Tm5S7 (C2/m, No. 12) by r2SCAN+rVV10, from the optical spectrum -> intraband plasma energy ħω_p 2.58 eV
W3B2 (P4/mbm) by r2SCAN, from the optical spectrum -> intraband plasma energy ħω_p 6.06 eV
Zr8C4N3 (P4_332, No. 212) by r2SCAN+rVV10, from the optical spectrum -> intraband plasma energy ħω_p 2.61 eV